Compound & Symmetry & System & Theory & Remark & Directionally averaged hole effective mass (harmonic mean) [m_e] \\
\hline
monoclinic ordered AlP0.5As0.5 & P2_1/m & - & GGA-PBEsol & - & 0.244 \\
CeSnO4 & P4/mmm & 1 + 1 superlattice & GGA-PBEsol & doubtful & 1.377 \\
orthorhombic Y3GaO6 & Cmc2_1 & +2.4% [100] uniaxial strain, lateral dimensions fixed & GGA-PBEsol & doubtful & 1.826 \\
rhombohedral Ti2Hf5C7 & R3m & - & r2SCAN+SOC & - & 1.185 \\